Calculated properties

yttrium polyphosphate (YP3O9) (space group Cc) by r2SCAN meta-GGA → phonon entropy S_ph(50 K) 22 J/(mol K), phonon entropy S_ph(100 K) 65 J/(mol K), phonon entropy S_ph(200 K) 150 J/(mol K), phonon entropy S_ph(298 K) 221 J/(mol K), phonon entropy S_ph(600 K) 390 J/(mol K), phonon entropy S_ph(1000 K) 538 J/(mol K)
EuIrP (space group P213) by r2SCAN meta-GGA → phonon entropy S_ph(50 K) 15.9 J/(mol K), phonon entropy S_ph(100 K) 42.3 J/(mol K), phonon entropy S_ph(200 K) 80.7 J/(mol K), phonon entropy S_ph(298 K) 106.8 J/(mol K), phonon entropy S_ph(600 K) 156.6 J/(mol K), phonon entropy S_ph(1000 K) 194.4 J/(mol K)
SrMn2S4 (space group Fdd2) by r2SCAN meta-GGA → phonon entropy S_ph(50 K) 21.0 J/(mol K), phonon entropy S_ph(100 K) 67.2 J/(mol K), phonon entropy S_ph(200 K) 151.9 J/(mol K), phonon entropy S_ph(298 K) 212.8 J/(mol K), phonon entropy S_ph(600 K) 329.0 J/(mol K), phonon entropy S_ph(1000 K) 417.2 J/(mol K)
N3YZn3 (space group P63/mmc) by r2SCAN meta-GGA → phonon entropy S_ph(50 K) 11.2 J/(mol K), phonon entropy S_ph(100 K) 44.1 J/(mol K), phonon entropy S_ph(200 K) 109.2 J/(mol K), phonon entropy S_ph(298 K) 161.7 J/(mol K), phonon entropy S_ph(600 K) 270.9 J/(mol K), phonon entropy S_ph(1000 K) 357.0 J/(mol K)
Lu5Y3O12 (space group I212121) by r2SCAN meta-GGA → phonon entropy S_ph(50 K) 28 J/(mol K), phonon entropy S_ph(100 K) 106 J/(mol K), phonon entropy S_ph(200 K) 278 J/(mol K), phonon entropy S_ph(298 K) 424 J/(mol K), phonon entropy S_ph(600 K) 734 J/(mol K), phonon entropy S_ph(1000 K) 980 J/(mol K)
Pb(OH)I (space group Pnma) by r2SCAN meta-GGA → phonon entropy S_ph(50 K) 34.0 J/(mol K), phonon entropy S_ph(100 K) 66.8 J/(mol K), phonon entropy S_ph(200 K) 110.8 J/(mol K), phonon entropy S_ph(298 K) 140.8 J/(mol K), phonon entropy S_ph(600 K) 199.2 J/(mol K), phonon entropy S_ph(1000 K) 244.8 J/(mol K)
D019 lanthanum trialuminide (LaAl3) by r2SCAN meta-GGA → phonon entropy S_ph(50 K) 8.0 J/(mol K), phonon entropy S_ph(100 K) 32.4 J/(mol K), phonon entropy S_ph(200 K) 80.4 J/(mol K), phonon entropy S_ph(298 K) 115.2 J/(mol K), phonon entropy S_ph(600 K) 182.0 J/(mol K), phonon entropy S_ph(1000 K) 232.0 J/(mol K)
lanthanum yttriate (LaYO3) (space group P21/m) by r2SCAN meta-GGA → phonon entropy S_ph(50 K) 8.5 J/(mol K), phonon entropy S_ph(100 K) 31.0 J/(mol K), phonon entropy S_ph(200 K) 77.5 J/(mol K), phonon entropy S_ph(298 K) 115.5 J/(mol K), phonon entropy S_ph(600 K) 194.0 J/(mol K), phonon entropy S_ph(1000 K) 255.5 J/(mol K)
Mg3FeSi2O8 (space group Pmc21) by r²SCAN+U → phonon entropy S_ph(50 K) 6 J/(mol K), phonon entropy S_ph(100 K) 32 J/(mol K), phonon entropy S_ph(200 K) 118 J/(mol K), phonon entropy S_ph(298 K) 202 J/(mol K), phonon entropy S_ph(600 K) 396 J/(mol K), phonon entropy S_ph(1000 K) 561 J/(mol K)
AlIrMnTa (space group F-43m) by r2SCAN meta-GGA → phonon entropy S_ph(50 K) 6.0 J/(mol K), phonon entropy S_ph(100 K) 27.6 J/(mol K), phonon entropy S_ph(200 K) 73.6 J/(mol K), phonon entropy S_ph(298 K) 107.6 J/(mol K), phonon entropy S_ph(600 K) 173.6 J/(mol K), phonon entropy S_ph(1000 K) 224.0 J/(mol K)
Al2La5Ru3 (space group I213) by r2SCAN meta-GGA → phonon entropy S_ph(50 K) 73 J/(mol K), phonon entropy S_ph(100 K) 183 J/(mol K), phonon entropy S_ph(200 K) 331 J/(mol K), phonon entropy S_ph(298 K) 425 J/(mol K), phonon entropy S_ph(600 K) 596 J/(mol K), phonon entropy S_ph(1000 K) 723 J/(mol K)
LiO5S2Ti2Y2 (space group Immm) by r2SCAN meta-GGA → phonon entropy S_ph(50 K) 11 J/(mol K), phonon entropy S_ph(100 K) 54 J/(mol K), phonon entropy S_ph(200 K) 158 J/(mol K), phonon entropy S_ph(298 K) 247 J/(mol K), phonon entropy S_ph(600 K) 434 J/(mol K), phonon entropy S_ph(1000 K) 582 J/(mol K)